At the PET-OMat-S+D3(BJ) (machine-learned potential) level, a sheet of ZrSnS4 (space group P2/m) (1 layer) shows a cleavage energy of 0.36 J/m^2. At the PBE+D3(BJ) level, a nanosheet of monoclinic BiSbTe₃ (space group P2/m) (1L) shows a cleavage energy of 0.45 J/m^2.